Simulation summary

* AgAlTeSe [I2_12_12_1, #24], F_Se defect: r²SCAN+rVV10 with HSE06 band edges emission width at 300 K (electron capture at charge 0) 0.33 eV
* AgNi2S4 [Fd-3m, #227]: HSE06 computed band gap 0.00 eV
* α-Ti [P6_3/mmc, #194], Cr in dilute solid solution: r2SCAN heat of solution of Cr on Ti's site 0.62 eV, heat of solution of Cr on Ti's site at saturation 0.62 eV, change of volume by one atom of Cr on Ti's site -2.0 Å³
* LiTlPu2O8 [Cmmm, #65]: r2SCAN formation energy -2.18 eV per atom
* CrRh6Ru [P4/mmm]: AM05 net magnetic moment 0.22 μB per atom
* EuAgP [P6_3/mmc, #194]: HSE06 computed gap of one spin 1.03 eV
* CuAgHgSiS4 [I-4]: r2SCAN bulk modulus 72 GPa
* Sc3In2Al2N7 [R-3m]: HSE06 lattice constant a 3.119 Å, lattice constant c 53.59 Å, density 5.698 g/cm³, mean distance to the nearest neighbour 2.186 Å, shortest distance from In to its first shell of neighbours 2.266 Å, longest distance from In to its first shell of neighbours 2.292 Å
* NbSi2(10-10)/CdCl2(0001) stack: r²SCAN+rVV10 with HSE06 band edges (remark: this method failed a lab check: a barrier's change between two metals on one substrate) electron barrier 0.28 eV, hole barrier 4.58 eV
* HfRhCuSi2 [I-4m2, #119]: MACE-MPA-0 (machine-learned potential) elastic constant C44 69.54 GPa, Poisson's ratio (Hill average) 0.329, longitudinal speed of sound in a polycrystal 5.325 km/s, transverse speed of sound in a polycrystal 2.691 km/s, elastic Debye temperature 366.8 K
* Sc8AlC4 [I4/m, #87]: r2SCAN electrons per atom (filled shells, Sc 3d) 1.7, band centre from the Fermi level (filled shells, Sc 3d) -2.03 eV, electrons per atom (filled shells, Al 3p) 2.7, band centre from the Fermi level (filled shells, Al 3p) -1.60 eV, electrons per atom (filled shells, C 2p) 3.5, band centre from the Fermi level (filled shells, C 2p) -2.48 eV
* ZnGaON [Pca21], N on O's site: r²SCAN with HSE06 band edges zero phonon line (electron capture at charge 0) 1.62 eV, relaxation energy (electron capture at charge 0) 0.32 eV, mean phonon energy (electron capture at charge 0) 61 meV, emission peak if radiative (electron capture at charge 0) 1.30 eV
* Pt3In2 [P6_3/mmc, #194], Ga_In defect (site 2 of 3), on 1 of 16 sublattice sites: r2SCAN density of states within about 0.4 eV of the Fermi level 0.205 states/eV per atom
* MgMn2V4O12 [C2, #5]: r²SCAN+U mean Bader basin volume (Mg) 5.1 Å³, mean Bader basin volume (Mn) 9.7 Å³, mean Bader basin volume (V) 8.1 Å³, mean Bader basin volume (O) 16.0 Å³
* PbNdInCl6 [P-31c, #163]: r²SCAN+rVV10 volume 33.1 Å³ per atom
* Ni12CuGe3 [P4/mmm, #123]: r2SCAN mean Bader charge (Ni) -0.06 e, mean Bader charge (Cu) 0.04 e, mean Bader charge (Ge) 0.22 e
* Nb2Mn3Ni [P63/mmc]: r2SCAN largest spin moment within a sphere 2.99 μB, best other order less best altermagnet -40 meV per magnetic atom
* CeNi5In [P6_3/mmc, #194]: r2SCAN electrons per atom (filled shells, In 5s) 1.2, band centre from the Fermi level (filled shells, In 5s) -6.38 eV, electrons per atom (filled shells, In 5p) 2.3, band centre from the Fermi level (filled shells, In 5p) -3.24 eV
* Sc6SiSe5 [C2/m, #12]: r2SCAN work of adhesion to Mg(0001) by r2SCAN 0.66 J/m², energy of the interface with Mg(0001) by r2SCAN 0.58 J/m², wetting ratio with Mg(0001) by r2SCAN 0.542
* Y2BiS [R-3m, #166]: r²SCAN+rVV10 elastic constant (C11) 131 GPa, elastic constant (C12) 35.8 GPa, elastic constant (C13) 57.8 GPa, elastic constant (C33) 124 GPa, elastic constant (C44) 65.7 GPa, elastic constant (C14) 21.2 GPa
* TbRh2B2C [I4/mmm, #139]: r2SCAN states at the Fermi level per eV per atom of its element (Tb 5d) 0.25, states at the Fermi level per eV per atom of its element (Rh 4d) 0.51, states at the Fermi level per eV per atom of its element (B 2p) 0.15, states at the Fermi level per eV per atom of its element (C 2p) 0.28
* MgAl2O4 [P3m1]: r²SCAN shifted to the HSE06 gap refractive index at long wavelengths 1.67, electronic permittivity 2.79, refractive index at 589 nm 1.68, birefringence at long wavelengths 0.000, birefringence at 589 nm 0.000, Abbe number 77 [experiment: MgAl2O4 (Fd-3m): electronic permittivity 2.96 (square of refractive index); MgAl2O4 (spinel, Fd-3m): refractive index 1.72 (visible light)]
* post-aragonite BaCO3, K_Ba defect: r²SCAN with HSE06 band edges (remark: further charges may be stable) unpaired electrons (charge 0) 1, unpaired electrons (charge -1) 0.00
* Sr2Mg3H10 [C2/m, #12], n-type carriers: r²SCAN+SOC highest power factor over relaxation time (300 K) 7.0 ×10¹⁰ W/(m K² s), highest power factor over relaxation time (600 K) 16 ×10¹⁰ W/(m K² s), highest power factor over relaxation time (900 K) 26 ×10¹⁰ W/(m K² s)
* Fm-3m KBr(100) on Pm-3m Na3OCl(100): r²SCAN+rVV10 work of separation 0.726 J/m², shortest distance across 2.59 Å, interface dipole -0.707 eV
* vertical MoSTe/WSi2N4 heterostructure of monolayers: r²SCAN+rVV10 with HSE06 band edges electron barrier from the lower sheet into the upper -0.249 eV
* V4Ni2P3 [Amm2, #38]: r2SCAN (remark: metallic, and in good metals electrons carry most of the heat) bulk over shear modulus 1.76, longitudinal sound speed 7.29 km/s, transverse sound speed 4.15 km/s, mean sound speed 4.61 km/s, Debye temperature 601 K, minimum lattice thermal conductivity 1.7 W/(m K)
* CoCuGa2 [P4/mmm, #123]: r2SCAN colour CIELAB (L*) 77, colour CIELAB (a*) -2, colour CIELAB (b*) 4, colour CIELAB (C*) 4
* Ca4C3S [P1, #1]: r2SCAN volume 20.1 Å³ per atom
* YPd6Au6 [Immm, #71]: r2SCAN computed band gap 0.00 eV
* Y4Ga2O [P21/m], (11-1) surface: PBEsol work function 3.28 eV
* CaCu8In3 [R3m, #160]: r2SCAN states at the Fermi level 0.47 per eV per atom